Simulation summary

1. Cs₂Th(NO₃)₆ (space group P2₁/c, #14): r2SCAN with spin–orbit coupling spin-splitting energy ΔE (VB) 0.00 meV, linear-in-k valence-band spin-splitting parameter 0.00 eV Å, conduction band spin-splitting energy 0.00 meV, linear spin-splitting coefficient of the conduction band 0.00 eV Å
2. CsMoO₂F₃ (space group Imma, #74): r2SCAN with spin–orbit coupling spin-splitting energy ΔE (VB) 0.00 meV, linear-in-k valence-band spin-splitting parameter 0.00 eV Å, conduction band spin-splitting energy 0.00 meV, linear spin-splitting coefficient of the conduction band 0.00 eV Å
3. K2CrO3(SO4) (space group P21/c): r2SCAN with spin–orbit coupling spin-splitting energy ΔE (VB) 0.00 meV, linear-in-k valence-band spin-splitting parameter 0.00 eV Å, conduction band spin-splitting energy 0.00 meV, linear spin-splitting coefficient of the conduction band 0.00 eV Å
4. Sr₂BiAlTe₅ (space group Cmc2₁, #36): r2SCAN with spin–orbit coupling spin-splitting energy ΔE (VB) 28 meV, linear-in-k valence-band spin-splitting parameter 0.65 eV Å, conduction band spin-splitting energy 18 meV, linear spin-splitting coefficient of the conduction band 0.47 eV Å
5. SnGe2As4 (space group P-42m): r2SCAN with spin–orbit coupling spin-splitting energy ΔE (VB) 0.00 meV, linear-in-k valence-band spin-splitting parameter 0.15 eV Å, conduction band spin-splitting energy 0.00 meV, linear spin-splitting coefficient of the conduction band 0.21 eV Å
6. C₂H₅NS (space group P2₁/c, #14): r2SCAN with spin–orbit coupling spin-splitting energy ΔE (VB) 0.00 meV, linear-in-k valence-band spin-splitting parameter 0.00 eV Å, conduction band spin-splitting energy 0.00 meV, linear spin-splitting coefficient of the conduction band 0.00 eV Å
7. Cs₃Br₃F (space group C2/m, #12): r2SCAN with spin–orbit coupling spin-splitting energy ΔE (VB) 0.00 meV, linear-in-k valence-band spin-splitting parameter 0.00 eV Å, conduction band spin-splitting energy 0.00 meV, linear spin-splitting coefficient of the conduction band 0.00 eV Å
8. CsAu (space group Cmcm, #63): r2SCAN with spin–orbit coupling spin-splitting energy ΔE (VB) 0.00 meV, linear-in-k valence-band spin-splitting parameter 0.00 eV Å, conduction band spin-splitting energy 0.00 meV, linear spin-splitting coefficient of the conduction band 0.00 eV Å
9. RbSnS₃ (space group P1̄, #2): r2SCAN with spin–orbit coupling spin-splitting energy ΔE (VB) 0.00 meV, linear-in-k valence-band spin-splitting parameter 0.00 eV Å, conduction band spin-splitting energy 0.00 meV, linear spin-splitting coefficient of the conduction band 0.00 eV Å
10. C₇H₁₂ClNO₆ (space group P1̄, #2): r2SCAN with spin–orbit coupling spin-splitting energy ΔE (VB) 0.00 meV, linear-in-k valence-band spin-splitting parameter 0.00 eV Å, conduction band spin-splitting energy 0.00 meV, linear spin-splitting coefficient of the conduction band 0.00 eV Å
11. RbInI₄ (space group R3c, #161): r2SCAN with spin–orbit coupling spin-splitting energy ΔE (VB) 0.00 meV, conduction band spin-splitting energy 0.00 meV
12. C20H28Br2N8 (space group P-1): r2SCAN with spin–orbit coupling spin-splitting energy ΔE (VB) 0.00 meV, linear-in-k valence-band spin-splitting parameter 0.00 eV Å, conduction band spin-splitting energy 0.00 meV, linear spin-splitting coefficient of the conduction band 0.00 eV Å
13. KLiS (space group P4/nmm): r2SCAN with spin–orbit coupling spin-splitting energy ΔE (VB) 0.00 meV, linear-in-k valence-band spin-splitting parameter 0.00 eV Å, conduction band spin-splitting energy 0.00 meV, linear spin-splitting coefficient of the conduction band 0.00 eV Å
14. UO2(H3PO2)(H2PO2)2 (space group P212121): r2SCAN with spin–orbit coupling spin-splitting energy ΔE (VB) 2 meV, conduction band spin-splitting energy 3 meV
15. scheelite ThGeO₄: r2SCAN with spin–orbit coupling spin-splitting energy ΔE (VB) 0.00 meV, linear-in-k valence-band spin-splitting parameter 0.00 eV Å, conduction band spin-splitting energy 0.00 meV, linear spin-splitting coefficient of the conduction band 0.00 eV Å
16. β-PtI₂ (space group P2₁/c, #14): r2SCAN with spin–orbit coupling spin-splitting energy ΔE (VB) 0.00 meV, linear-in-k valence-band spin-splitting parameter 0.00 eV Å, conduction band spin-splitting energy 0.00 meV, linear spin-splitting coefficient of the conduction band 0.00 eV Å
17. C₁₄H₁₂CdN₆O₂S₂ (space group P2₁/c, #14): r2SCAN with spin–orbit coupling spin-splitting energy ΔE (VB) 0.00 meV, linear-in-k valence-band spin-splitting parameter 0.00 eV Å, conduction band spin-splitting energy 0.00 meV, linear spin-splitting coefficient of the conduction band 0.00 eV Å
18. TlLaW₂O₈ (space group C2/m, #12): r2SCAN with spin–orbit coupling spin-splitting energy ΔE (VB) 0.00 meV, linear-in-k valence-band spin-splitting parameter 0.00 eV Å, conduction band spin-splitting energy 0.00 meV, linear spin-splitting coefficient of the conduction band 0.00 eV Å
19. NaAuSe₂ (space group P2₁/c, #14): r2SCAN with spin–orbit coupling spin-splitting energy ΔE (VB) 0.00 meV, linear-in-k valence-band spin-splitting parameter 0.00 eV Å, conduction band spin-splitting energy 0.00 meV, linear spin-splitting coefficient of the conduction band 0.00 eV Å
20. GaOF (space group P4₁2₁2, #92): r2SCAN with spin–orbit coupling spin-splitting energy ΔE (VB) 0.00 meV, conduction band spin-splitting energy 0.00 meV
21. Mg₃Ta₂O₈ (space group Cmce, #64): r2SCAN with spin–orbit coupling spin-splitting energy ΔE (VB) 0.00 meV, linear-in-k valence-band spin-splitting parameter 0.00 eV Å, conduction band spin-splitting energy 0.00 meV, linear spin-splitting coefficient of the conduction band 0.00 eV Å
22. C10H17N3O6 (space group P-1): r2SCAN with spin–orbit coupling spin-splitting energy ΔE (VB) 0.00 meV, linear-in-k valence-band spin-splitting parameter 0.00 eV Å, conduction band spin-splitting energy 0.00 meV, linear spin-splitting coefficient of the conduction band 0.00 eV Å
23. Ba₂MgAsP (space group Cmc2₁, #36): r2SCAN with spin–orbit coupling spin-splitting energy ΔE (VB) 0.00 meV, linear-in-k valence-band spin-splitting parameter 0.24 eV Å, conduction band spin-splitting energy 0.00 meV
24. C₄H₉CaCl₂N₃O₁₁ (space group P1̄, #2): r2SCAN with spin–orbit coupling spin-splitting energy ΔE (VB) 0.00 meV, linear-in-k valence-band spin-splitting parameter 0.00 eV Å, conduction band spin-splitting energy 0.00 meV, linear spin-splitting coefficient of the conduction band 0.00 eV Å
25. Tl2BeF4 (space group Pnma): r2SCAN with spin–orbit coupling spin-splitting energy ΔE (VB) 0.00 meV, linear-in-k valence-band spin-splitting parameter 0.00 eV Å, conduction band spin-splitting energy 0.00 meV, linear spin-splitting coefficient of the conduction band 0.00 eV Å
26. InOAt (space group Pmmn, #59): r2SCAN with spin–orbit coupling spin-splitting energy ΔE (VB) 0.00 meV, linear-in-k valence-band spin-splitting parameter 0.00 eV Å, conduction band spin-splitting energy 0.00 meV, linear spin-splitting coefficient of the conduction band 0.00 eV Å
27. AgScSeS (space group R3m, #160): r2SCAN with spin–orbit coupling spin-splitting energy ΔE (VB) 0.00 meV, linear-in-k valence-band spin-splitting parameter 0.09 eV Å, conduction band spin-splitting energy 0.00 meV
28. Nb3PoBr7 (space group P3m1): r2SCAN with spin–orbit coupling spin-splitting energy ΔE (VB) 49 meV, linear-in-k valence-band spin-splitting parameter 0.22 eV Å, conduction band spin-splitting energy 6 meV, linear spin-splitting coefficient of the conduction band 0.09 eV Å
29. Cs2KNpO5 (space group Immm): r2SCAN with spin–orbit coupling spin-splitting energy ΔE (VB) 0.00 meV, linear-in-k valence-band spin-splitting parameter 0.00 eV Å, conduction band spin-splitting energy 0.00 meV, linear spin-splitting coefficient of the conduction band 0.00 eV Å
30. Pb2ThF8 (space group C2/m): r2SCAN with spin–orbit coupling spin-splitting energy ΔE (VB) 0.00 meV, linear-in-k valence-band spin-splitting parameter 0.00 eV Å, conduction band spin-splitting energy 0.00 meV, linear spin-splitting coefficient of the conduction band 0.00 eV Å
31. Fr₂CuAsCl₆ (space group Fm3̄m, #225): r2SCAN with spin–orbit coupling spin-splitting energy ΔE (VB) 0.00 meV, linear-in-k valence-band spin-splitting parameter 0.00 eV Å, conduction band spin-splitting energy 0.00 meV, linear spin-splitting coefficient of the conduction band 0.00 eV Å
32. TlInSnCl₆ (space group P312, #149): r2SCAN with spin–orbit coupling spin-splitting energy ΔE (VB) 0.00 meV, conduction band spin-splitting energy 190 meV